Simulation summary

Calculations on an oxygen interstitial in tetragonal ZrOTe [P4/nmm] (in the growth limit that most favours this defect) with r2SCAN+rVV10 with HSE06 band edges (remark: further charges may be stable) yield a formation energy at the VBM for charge state 0 of 1.91 eV and a formation energy at the VBM for charge state -2 of 5.01 eV.